First-principles data

Within DFT (r2SCAN), RbMgBO3 in #198 is found to have a formation energy of -2.6 eV/atom.
C6H12CuN6O10 in #2 was studied in r²SCAN+rVV10, where its formation energy equals -0.5 eV/atom.
AgSn in #65 was studied in DFT-LDA (remark: doubtful: it includes the strain energy of another functional's geometry), where its formation energy equals 0.1 eV/atom.
Within rSCAN, MgZn3Se2Te2 in P3m1 (remark: doubtful: it includes the strain energy of another functional's geometry) is found to have a formation energy of -0.8 eV/atom.
Within DFT (r2SCAN), Mg2Pd9Pt in #123 is found to have a formation energy of -0.3 eV/atom.
Within DFT-LDA, Cd6Zn2SSe7 in #156 is found to have a formation energy of -0.6 eV/atom.
Within DFT (r2SCAN), Y3MgSn2 in #62 is found to have a formation energy of -0.7 eV/atom.
Fr2EuF4 in I4/mmm was studied in DFT (r2SCAN), where its formation energy equals -3.3 eV/atom.
Within DFT (r2SCAN), Ba2MnO3 in #62 is found to have a formation energy of -2.5 eV/atom.
Within DFT (r2SCAN), MoCrNiRh in #47 is found to have a formation energy of 0.0 eV/atom.
Within r²SCAN+U, Ga3MoO6 in #8 is found to have a formation energy of -2.1 eV/atom.
La5AgS8 in F-43m was studied in optB86b-vdW (remark: doubtful: it includes the strain energy of another functional's geometry), where its formation energy equals -2.0 eV/atom.